DFT results

With r2SCAN+rVV10, we obtain for the (100) surface of Pb7SnTe8 in Fm-3m (ending in Pb3SnTe4 over Pb4Te4, from the bulk band edges) a surface ionisation energy of 4.30 eV.
Calculations on D022 NbPd3 in I4/mmm (+2.4% biaxial strain in the (001) plane) with r2SCAN yield an electronic density of states near the Fermi level (within about 0.2 eV) of 0.479 states/eV per atom, an average electron speed at the Fermi level of 4.501 10⁵ m/s, an elastic strain energy of 14.81 meV/atom and an avg. in-plane stress (+ = tension) of 6.198 GPa.